amorphous C58H42 at 1.477 g/cm³
functional: r2SCAN+rVV10
remark: a learned potential made the glass
vibrational contribution to the entropy at room temperature: 0.820 k_B per atom
energy of zero-point motion: 221 meV per atom

a-(SiO$_2$)$_{0.71}$(Al$_2$O$_3$)$_{0.29}$
functional: r2SCAN+rVV10
remark: a learned potential made the glass
vibrational contribution to the entropy at room temperature: 1.66 k_B per atom
energy of zero-point motion: 98.9 meV per atom

a-W$_{49}$Ni$_{30}$N$_{21}$
functional: r2SCAN meta-GGA
remark: a learned potential made the glass
vibrational contribution to the entropy at room temperature: 3.56 k_B per atom
energy of zero-point motion: 44.2 meV per atom

Zr$_{67}$Ti$_{33}$ metallic glass
functional: r2SCAN meta-GGA
remark: a learned potential made the glass; some cells are partly ordered
vibrational contribution to the entropy at room temperature: 4.56 k_B per atom
energy of zero-point motion: 26.5 meV per atom

a-(In$_2$O$_3$)$_{0.621}$(Ga$_2$O$_3$)$_{0.103}$(SnO$_2$)$_{0.155}$(ZnO)$_{0.121}$
functional: r2SCAN+rVV10
remark: a learned potential made the glass
vibrational contribution to the entropy at room temperature: 2.66 k_B per atom
energy of zero-point motion: 61.8 meV per atom

Zr$_{51}$Ca$_{28}$Ti$_{16}$P$_5$ metallic glass
functional: r2SCAN meta-GGA
remark: a learned potential made the glass; the alloy has partly unmixed
vibrational contribution to the entropy at room temperature: 4.57 k_B per atom
energy of zero-point motion: 26.5 meV per atom

a-(HfO$_2$)$_{0.851}$(Lu$_2$O$_3$)$_{0.064}$(TiO$_2$)$_{0.085}$
functional: r2SCAN+rVV10
remark: a learned potential made the glass
vibrational contribution to the entropy at room temperature: 2.45 k_B per atom
energy of zero-point motion: 67.3 meV per atom

W$_{62}$Si$_{38}$ metallic glass
functional: r2SCAN meta-GGA
remark: a learned potential made the glass
vibrational contribution to the entropy at room temperature: 3.72 k_B per atom
energy of zero-point motion: 38.6 meV per atom